First-principles data

1. Pt$_2$CoNi in C2/m: r²SCAN volume of the unit cell 107.7 Å³, number of atoms in the cell 8
2. SrLaPt$_2$P$_2$ in P$\bar{3}$m1: HSE06 cell volume V (6 atoms) 128.8 Å³, volume per atom 21.46 Å³
3. K3Zn2F7 in I4/mmm: r²SCAN unit cell volume (Z = 2) 345.8 Å³
4. Y$_3$Si$_2$N$_3$O$_4$ in I$\bar{4}$m2: MACE-MPA-0 (machine-learned potential) unit cell volume (Z = 2) 257.5 Å³, volume per atom 10.73 Å³
5. orthorhombic stannous selenide in Pnma: rVV10 conventional cell volume 231.0 Å³, number of formula units Z 4
6. beta-elemental tin in I4$_1$/amd: r²SCAN conventional cell volume 109.7 Å³, number of atoms in the cell 4
7. silver gallium ditelluride in C2: optB88-vdW conventional cell volume (8 atoms) 259.2 Å³
8. Bi$_2$BeB$_2$O$_7$ in P$\bar{4}$2$_1$m: r2SCAN+rVV10 cell volume V 249.6 Å³, number of formula units Z 2
9. Rb2PO3F in Pnma: r²SCAN unit-cell volume (28 atoms) 507.6 Å³
10. titanium monosilicide in P6$_3$/mmc: HSE06 cell volume 58.67 Å³, number of formula units Z 2
11. SrCaSi$_2$N$_4$ in I$\bar{4}$: r²SCAN unit cell volume 201.4 Å³, number of formula units Z 2, volume per atom 12.59 Å³
12. TaP4 in C2/c: r²SCAN unit cell volume 345.6 Å³, number of formula units Z 4
13. La$_2$Au$_6$Si in P$\bar{3}$m1: optB88-vdW unit cell volume (9 atoms) 193.1 Å³
14. Ti$_{15}$VN$_8$ in Imm2: r²SCAN cell volume 583.2 Å³, number of formula units Z 2
15. V$_3$Cr in Fm$\bar{3}$m: vdW-DF3-opt2 unit cell volume (Z = 4) 201.0 Å³
16. SrPd2Sn2 in C2/m: PBEsol volume of the unit cell (10 atoms) 233.1 Å³